Crystal	Space group	Case	Method	Remark	Result	experimental value
HfNiAsO₆	#102	-	r2SCAN+U	-	density ρ 7.18 g/cm³	-
Zn0.933Ru0.067Se	F-43m	random alloy	DFT-r2SCAN	-	density ρ 5.38 g/cm³	-
CoCs₂O₃	#64	-	r2SCAN+U	-	density ρ 4.76 g/cm³; formation energy with respect to competing phases -17 meV atom⁻¹	-
GaZn₃N₃	#29	-	DFT-r2SCAN	-	density ρ 5.83 g/cm³; formation energy with respect to competing phases 40 meV atom⁻¹; atomization energy per atom 3.26 eV atom⁻¹	-
Co₇Mn	#225	-	DFT-r2SCAN	-	density ρ 8.70 g/cm³	-
melt-quenched amorphous 65Al₂O₃–35Y₂O₃ (mol%)	-	-	r2SCAN+rVV10	a learned potential made the glass	density ρ 3.940 g/cm³; elastic modulus (E) 122.893 GPa; avg. CN of cations 5.117; mean bond length ⟨d⟩ 2.019 angstrom; E_form -3.456 eV atom⁻¹	-
HfSiTe	P4/nmm	-	vdW-DF-cx	-	density ρ 8.72 g/cm³; formation energy with respect to competing phases -37 meV atom⁻¹; electronic density of states at the Fermi level N(EF) 0.19 per eV per atom	density = 8.47 g/cm³ (calculated from lattice parameters)
melt-quenched amorphous 37Al₂O₃–34.2BaO–21.9SiO₂–6.8SrO (mol%)	-	-	r2SCAN+rVV10	a learned potential made the glass	density ρ 3.73 g/cm³	-
melt-quenched amorphous Si₄₂S₅₈	-	-	r2SCAN+rVV10	a learned potential made the glass	density ρ 1.794 g/cm³; elastic modulus (E) 20.359 GPa; average coordination number 2.843; mean bond length ⟨d⟩ 2.182 angstrom; E_form -0.503 eV atom⁻¹	-
CoIrSc₄	#123	-	DFT-PBEsol	-	density ρ 6.295 g/cm³; mean NN distance 2.699 angstrom; unit cell dimension a 3.086 angstrom; length of lattice vector c 11.94 angstrom; average distance from the Ir site to its 8 nearest neighbors 2.744 angstrom	-
BeZnGe₂N₄	#82	-	r2SCAN+rVV10	-	density ρ 5.63 g/cm³; formation energy with respect to competing phases 37 meV atom⁻¹; atomization energy per atom 4.68 eV atom⁻¹	-
SnPbCdMgTe₄	#10	-	DFT-r2SCAN	-	density ρ 6.613 g/cm³; mean NN distance 3.081 angstrom; unit cell dimension a 7.657 angstrom; b 4.418 angstrom; length of lattice vector c 7.664 angstrom; β (conventional cell) 109.5 degrees	-
LaNiSnN	P4/nmm	-	DFT-r2SCAN	-	density ρ 7.539 g/cm³; mean NN distance 2.294 angstrom; unit cell dimension a 3.907 angstrom; length of lattice vector c 9.530 angstrom; average Sn nearest-neighbor distance 2.172 angstrom	-
In₆YLa	#123	-	DFT-r2SCAN	-	density ρ 7.38 g/cm³; formation energy with respect to competing phases 3 meV atom⁻¹; electronic density of states at the Fermi level N(EF) 0.50 per eV per atom	-
Ba4Sr5Zn2	P2/m	-	DFT-r2SCAN	-	density ρ 3.24 g/cm³	-
Ti4V4N7	I4/mmm	-	DFT-r2SCAN	-	density ρ 5.62 g/cm³; formation energy with respect to competing phases 47 meV atom⁻¹; atomization energy per atom 6.30 eV atom⁻¹; electronic density of states at the Fermi level N(EF) 0.36 per eV per atom	-
tantalum monoboride	#194	-	DFT-r2SCAN	-	density ρ 13.67 g/cm³; atomization energy per atom 7.76 eV atom⁻¹; electronic density of states at the Fermi level N(EF) 0.211 per eV per atom	TaB (orthorhombic, Cmcm): density = 14.2 g/cm³ (298 K)
Na₇Be₈GaCmO₄(AsO₄)₇	#5	-	PBE0	-	density ρ 3.80 g/cm³; formation energy with respect to competing phases 42 meV atom⁻¹	-
W₄Nb	#166	-	r2SCAN+rVV10	-	density ρ 17.06 g/cm³; formation energy with respect to competing phases 2 meV atom⁻¹; atomization energy per atom 8.12 eV atom⁻¹; electronic density of states at the Fermi level N(EF) 0.37 per eV per atom	-
IrCaF₆	#12	-	DFT-r2SCAN	-	density ρ 4.33 g/cm³	-
Pu2Cl2F3	C2/m	-	r2SCAN+U	-	density ρ 7.88 g/cm³	-
HoPt2Si	Pnma	-	DFT-r2SCAN	-	density ρ 14.06 g/cm³; formation energy with respect to competing phases -7 meV atom⁻¹; electronic density of states at the Fermi level N(EF) 0.36 per eV per atom	-
Pt₂BaO₅	#69	-	DFT-r2SCAN	-	density ρ 8.37 g/cm³; formation energy with respect to competing phases 90 meV atom⁻¹; atomization energy per atom 4.68 eV atom⁻¹	-
amorphous Nb53La47 oxide	-	-	r2SCAN+rVV10	a learned potential made the glass	density ρ 5.463 g/cm³; elastic modulus (E) 80.858 GPa; avg. CN of cations 6.595; mean bond length ⟨d⟩ 2.261 angstrom; E_form -3.336 eV atom⁻¹	-
Al₃Ru₄Nb	#123	-	DFT-r2SCAN	-	density ρ 8.629 g/cm³; mean NN distance 2.614 angstrom; unit cell dimension a 4.287 angstrom; length of lattice vector c 6.052 angstrom; average distance from the Nb site to its 8 nearest neighbors 2.644 angstrom	-
SiI2	R-3	-	DFT-r2SCAN	-	density ρ 3.40 g/cm³; formation energy with respect to competing phases 26 meV atom⁻¹; atomization energy per atom 2.75 eV atom⁻¹	-
TlPt₂Sb₃	#6	-	DFT-r2SCAN	-	density ρ 10.95 g/cm³; formation energy with respect to competing phases 53 meV atom⁻¹; atomization energy per atom 3.89 eV atom⁻¹; electronic density of states at the Fermi level N(EF) 0.46 per eV per atom	-
NbAlInSe₅	#1	-	r2SCAN+rVV10	-	density ρ 5.15 g/cm³; formation energy with respect to competing phases 21 meV atom⁻¹; atomization energy per atom 4.22 eV atom⁻¹; electronic density of states at the Fermi level N(EF) 0.12 per eV per atom	-
NiCeSb	#216	-	DFT-r2SCAN	-	density ρ 7.73 g/cm³; formation energy with respect to competing phases 28 meV atom⁻¹; atomization energy per atom 4.64 eV atom⁻¹	-
BaSr2CaS4	P2/m	-	DFT-r2SCAN	-	density ρ 3.572 g/cm³; mean NN distance 3.005 angstrom; unit cell dimension a 7.427 angstrom; b 4.289 angstrom; length of lattice vector c 7.441 angstrom; β (conventional cell) 109.4 degrees	-
carobbiite (potassium fluoride)	-	-	DFT-r2SCAN	-	density ρ 2.57 g/cm³; formation energy with respect to competing phases -549 meV atom⁻¹; atomization energy per atom 3.79 eV atom⁻¹	density = 2.49 g/cm³ (293 K), cohesive energy = 3.77 eV per atom (enthalpy of atomisation)
melt-quenched amorphous 65.8SnO₂–26.8Al₂O₃–7.4In₂O₃ (mol%)	-	-	r2SCAN+rVV10	a learned potential made the glass	density ρ 5.59 g/cm³	-